DFT results

MgNi₆Zn₆ [#71] / r2SCAN / reflectance (450 nm): 46 % / reflectance (550 nm): 56 % / reflectance (633 nm): 66 % / reflectance (650 nm): 68 %